{"formula": "K3Cr4O12(PO4)", "sg": "Cc", "xc": "r2SCAN", "mean atoms-in-molecules (AIM) basin volume for K [Å^3]": 20.0, "mean atoms-in-molecules (AIM) basin volume for Cr [Å^3]": 7.4, "mean atoms-in-molecules (AIM) basin volume for P [Å^3]": 2.7, "mean atoms-in-molecules (AIM) basin volume for O [Å^3]": 18.1}
{"formula": "Sr3Ga2N4", "sg": "C2/c", "xc": "r2SCAN", "mean atoms-in-molecules (AIM) basin volume for Sr [Å^3]": 17.1, "mean atoms-in-molecules (AIM) basin volume for Ga [Å^3]": 10.2, "mean atoms-in-molecules (AIM) basin volume for N [Å^3]": 17.3}
{"formula": "CaTiNi2", "sg": "P4/mmm, No. 123", "xc": "r2SCAN", "mean atoms-in-molecules (AIM) basin volume for Ca [Å^3]": 13.8, "mean atoms-in-molecules (AIM) basin volume for Ti [Å^3]": 10.2, "mean atoms-in-molecules (AIM) basin volume for Ni [Å^3]": 20.5}
{"formula": "ReClF3", "sg": "P-1, No. 2", "xc": "r²SCAN+rVV10", "mean atoms-in-molecules (AIM) basin volume for Re [Å^3]": 12.1, "mean atoms-in-molecules (AIM) basin volume for Cl [Å^3]": 28.5, "mean atoms-in-molecules (AIM) basin volume for F [Å^3]": 14.5}
{"formula": "Ba6AuP2N", "sg": "P21/c", "xc": "r²SCAN+rVV10", "mean atoms-in-molecules (AIM) basin volume for Ba [Å^3]": 31.5, "mean atoms-in-molecules (AIM) basin volume for Au [Å^3]": 44.8, "mean atoms-in-molecules (AIM) basin volume for P [Å^3]": 42.8, "mean atoms-in-molecules (AIM) basin volume for N [Å^3]": 20.4}
{"formula": "Ba6PdPt2", "sg": "P-31m, No. 162", "xc": "r²SCAN+rVV10", "mean atoms-in-molecules (AIM) basin volume for Ba [Å^3]": 45.8, "mean atoms-in-molecules (AIM) basin volume for Pd [Å^3]": 42.3, "mean atoms-in-molecules (AIM) basin volume for Pt [Å^3]": 42.9}
{"formula": "SrNi6Sn6", "sg": "Immm", "xc": "r2SCAN", "mean atoms-in-molecules (AIM) basin volume for Sr [Å^3]": 16.2, "mean atoms-in-molecules (AIM) basin volume for Ni [Å^3]": 13.8, "mean atoms-in-molecules (AIM) basin volume for Sn [Å^3]": 20.2}
{"formula": "Fe2WO6", "sg": "Pnnm, No. 58", "xc": "r²SCAN+U", "mean atoms-in-molecules (AIM) basin volume for Fe [Å^3]": 7.7, "mean atoms-in-molecules (AIM) basin volume for W [Å^3]": 8.5, "mean atoms-in-molecules (AIM) basin volume for O [Å^3]": 13.0}
{"formula": "Ra2SrSc2O6", "sg": "I4/mmm, No. 139", "xc": "r2SCAN", "mean atoms-in-molecules (AIM) basin volume for Ra [Å^3]": 27.1, "mean atoms-in-molecules (AIM) basin volume for Sr [Å^3]": 16.3, "mean atoms-in-molecules (AIM) basin volume for Sc [Å^3]": 9.4, "mean atoms-in-molecules (AIM) basin volume for O [Å^3]": 15.5}
{"formula": "CrFeIr", "sg": "P-6m2, No. 187", "xc": "r2SCAN", "mean atoms-in-molecules (AIM) basin volume for Cr [Å^3]": 9.9, "mean atoms-in-molecules (AIM) basin volume for Fe [Å^3]": 10.7, "mean atoms-in-molecules (AIM) basin volume for Ir [Å^3]": 18.4}
{"formula": "Pa2MoSi2", "sg": "P4/mbm, No. 127", "xc": "r2SCAN", "mean atoms-in-molecules (AIM) basin volume for Pa [Å^3]": 21.2, "mean atoms-in-molecules (AIM) basin volume for Mo [Å^3]": 19.9, "mean atoms-in-molecules (AIM) basin volume for Si [Å^3]": 17.7}
{"formula": "KSr2SbBr8", "sg": "P2/m, No. 10", "xc": "r²SCAN+rVV10", "mean atoms-in-molecules (AIM) basin volume for K [Å^3]": 21.4, "mean atoms-in-molecules (AIM) basin volume for Sr [Å^3]": 20.0, "mean atoms-in-molecules (AIM) basin volume for Sb [Å^3]": 20.5, "mean atoms-in-molecules (AIM) basin volume for Br [Å^3]": 42.8}
{"formula": "Fr2LiEuCl6", "sg": "Fm-3m, No. 225", "xc": "r²SCAN+rVV10", "mean atoms-in-molecules (AIM) basin volume for Fr [Å^3]": 40.2, "mean atoms-in-molecules (AIM) basin volume for Li [Å^3]": 3.8, "mean atoms-in-molecules (AIM) basin volume for Eu [Å^3]": 16.6, "mean atoms-in-molecules (AIM) basin volume for Cl [Å^3]": 31.9}
{"formula": "double perovskite Ba2YSbO6", "sg": "Fm-3m, No. 225", "xc": "r2SCAN", "mean atoms-in-molecules (AIM) basin volume for Ba [Å^3]": 22.8, "mean atoms-in-molecules (AIM) basin volume for Y [Å^3]": 11.7, "mean atoms-in-molecules (AIM) basin volume for Sb [Å^3]": 8.7, "mean atoms-in-molecules (AIM) basin volume for O [Å^3]": 14.0}
{"formula": "RhTeAt", "sg": "C2/m", "xc": "r²SCAN+rVV10", "mean atoms-in-molecules (AIM) basin volume for Rh [Å^3]": 18.3, "mean atoms-in-molecules (AIM) basin volume for Te [Å^3]": 31.5, "mean atoms-in-molecules (AIM) basin volume for At [Å^3]": 37.4}
{"formula": "Cs2NaTlSb2", "sg": "Ibam", "xc": "r²SCAN+rVV10", "mean atoms-in-molecules (AIM) basin volume for Cs [Å^3]": 43.0, "mean atoms-in-molecules (AIM) basin volume for Na [Å^3]": 10.9, "mean atoms-in-molecules (AIM) basin volume for Tl [Å^3]": 29.4, "mean atoms-in-molecules (AIM) basin volume for Sb [Å^3]": 54.0}
{"formula": "HfTiAs", "sg": "Pnma, No. 62", "xc": "r2SCAN", "mean atoms-in-molecules (AIM) basin volume for Hf [Å^3]": 16.5, "mean atoms-in-molecules (AIM) basin volume for Ti [Å^3]": 12.5, "mean atoms-in-molecules (AIM) basin volume for As [Å^3]": 22.9}
{"formula": "Sr6Pd3Ag", "sg": "P21/m, No. 11", "xc": "r2SCAN", "mean atoms-in-molecules (AIM) basin volume for Sr [Å^3]": 27.4, "mean atoms-in-molecules (AIM) basin volume for Pd [Å^3]": 45.0, "mean atoms-in-molecules (AIM) basin volume for Ag [Å^3]": 46.8}
{"formula": "Na5PuO6", "sg": "C2/m, No. 12", "xc": "r2SCAN", "mean atoms-in-molecules (AIM) basin volume for Na [Å^3]": 8.1, "mean atoms-in-molecules (AIM) basin volume for Pu [Å^3]": 13.1, "mean atoms-in-molecules (AIM) basin volume for O [Å^3]": 16.5}
{"formula": "Ni3Pd2Pt6", "sg": "P-1", "xc": "r2SCAN", "mean atoms-in-molecules (AIM) basin volume for Ni [Å^3]": 10.4, "mean atoms-in-molecules (AIM) basin volume for Pd [Å^3]": 14.1, "mean atoms-in-molecules (AIM) basin volume for Pt [Å^3]": 16.1}
{"formula": "CrPd6Sb", "sg": "P4/mmm", "xc": "r2SCAN", "mean atoms-in-molecules (AIM) basin volume for Cr [Å^3]": 11.1, "mean atoms-in-molecules (AIM) basin volume for Pd [Å^3]": 16.0, "mean atoms-in-molecules (AIM) basin volume for Sb [Å^3]": 16.7}
{"formula": "FrLiMgSe2", "sg": "I-4m2, No. 119", "xc": "r²SCAN+rVV10", "mean atoms-in-molecules (AIM) basin volume for Fr [Å^3]": 41.5, "mean atoms-in-molecules (AIM) basin volume for Li [Å^3]": 3.6, "mean atoms-in-molecules (AIM) basin volume for Mg [Å^3]": 6.6, "mean atoms-in-molecules (AIM) basin volume for Se [Å^3]": 44.0}
{"formula": "YPt6Cu6", "sg": "Immm", "xc": "r2SCAN", "mean atoms-in-molecules (AIM) basin volume for Y [Å^3]": 13.6, "mean atoms-in-molecules (AIM) basin volume for Pt [Å^3]": 18.3, "mean atoms-in-molecules (AIM) basin volume for Cu [Å^3]": 10.6}
{"formula": "Ba2AtBrF2", "sg": "P4mm", "xc": "r²SCAN+rVV10", "mean atoms-in-molecules (AIM) basin volume for Ba [Å^3]": 25.3, "mean atoms-in-molecules (AIM) basin volume for At [Å^3]": 50.9, "mean atoms-in-molecules (AIM) basin volume for Br [Å^3]": 38.3, "mean atoms-in-molecules (AIM) basin volume for F [Å^3]": 14.5}
{"formula": "perovskite NdMnO3", "xc": "r²SCAN+U", "mean atoms-in-molecules (AIM) basin volume for Nd [Å^3]": 15.8, "mean atoms-in-molecules (AIM) basin volume for Mn [Å^3]": 7.7, "mean atoms-in-molecules (AIM) basin volume for O [Å^3]": 12.3}
{"formula": "YAgZn", "sg": "P63/mmc", "xc": "r2SCAN", "mean atoms-in-molecules (AIM) basin volume for Y [Å^3]": 16.5, "mean atoms-in-molecules (AIM) basin volume for Ag [Å^3]": 26.1, "mean atoms-in-molecules (AIM) basin volume for Zn [Å^3]": 20.4}
{"formula": "HfIrGa2", "sg": "Cmcm", "xc": "r2SCAN", "mean atoms-in-molecules (AIM) basin volume for Hf [Å^3]": 14.2, "mean atoms-in-molecules (AIM) basin volume for Ir [Å^3]": 22.5, "mean atoms-in-molecules (AIM) basin volume for Ga [Å^3]": 14.4}
{"formula": "Sc2TiIn", "sg": "Cmcm", "xc": "r2SCAN", "mean atoms-in-molecules (AIM) basin volume for Sc [Å^3]": 14.0, "mean atoms-in-molecules (AIM) basin volume for Ti [Å^3]": 22.7, "mean atoms-in-molecules (AIM) basin volume for In [Å^3]": 36.4}
{"formula": "La3SiN3Se2", "sg": "R-3, No. 148", "xc": "r2SCAN", "mean atoms-in-molecules (AIM) basin volume for La [Å^3]": 21.1, "mean atoms-in-molecules (AIM) basin volume for Si [Å^3]": 3.3, "mean atoms-in-molecules (AIM) basin volume for N [Å^3]": 16.7, "mean atoms-in-molecules (AIM) basin volume for Se [Å^3]": 35.9}
{"formula": "NbPd4Zn5", "sg": "P4/mmm, No. 123", "xc": "r2SCAN", "mean atoms-in-molecules (AIM) basin volume for Nb [Å^3]": 16.5, "mean atoms-in-molecules (AIM) basin volume for Pd [Å^3]": 16.6, "mean atoms-in-molecules (AIM) basin volume for Zn [Å^3]": 12.1}
{"formula": "Ag2MnAuCl8", "sg": "P-1, No. 2", "xc": "r²SCAN+U", "mean atoms-in-molecules (AIM) basin volume for Ag [Å^3]": 19.0, "mean atoms-in-molecules (AIM) basin volume for Mn [Å^3]": 10.4, "mean atoms-in-molecules (AIM) basin volume for Au [Å^3]": 19.9, "mean atoms-in-molecules (AIM) basin volume for Cl [Å^3]": 27.3}
{"formula": "MnNi2Rh3", "sg": "Cmmm, No. 65", "xc": "r2SCAN", "mean atoms-in-molecules (AIM) basin volume for Mn [Å^3]": 9.8, "mean atoms-in-molecules (AIM) basin volume for Ni [Å^3]": 10.7, "mean atoms-in-molecules (AIM) basin volume for Rh [Å^3]": 15.0}